r²SCAN gives Y2ScAlS6 (space group R3) an electron effective mass m_n* (density of states) of 3.6 mₑ, an electron effective density of states (Nc) at room temperature of 1.7e+20 per cm³, an E_CB2 − E_CB1 of 0.32 eV, an effective mass (holes) of 0.83 mₑ, an effective hole mass for density of states calculations of 0.91 mₑ and a valence-band effective DOS at room temperature of 2.2e+19 per cm³.
r2SCAN+U gives SnFeF4 (space group P2_1/c, no. 14) a hole effective mass at 5° from the a axis of 4.7 mₑ, a hole effective mass along the b axis of 5.0 mₑ and a valence-band hole effective mass at an angle of 5° to the reciprocal axis c* of 9.0 mₑ.